| formula | space group | case | method | result |
|---|---|---|---|---|
| hexagonal Al3CoNb3Ge2 | P-62m | - | HSE12 | N(E) within ~0.2 eV of E_F 0.204 states/eV per atom |
| monoclinic C24H16 | P21 | at 4 GPa | rVV10 | average electron effective mass 1.72 m_0 |
| FeWN2 | P63/mmc | - | DFT-r2SCAN | mean Bader effective charge Q_B of Fe 1.23 e; mean Bader effective charge Q_B of W 1.83 e; mean Bader effective charge Q_B of N -1.53 e |
| orthorhombic SnAg2GeS4 | Pmn21 | Ag_Sn defect | r2SCAN with HSE06 band edges | (0/-) CTL above the VBM 0.08 eV; (0/-) CTL below the CBM 2.11 eV; (-/3-) CTL above the VBM 1.88 eV; (-/3-) CTL below the CBM 0.32 eV |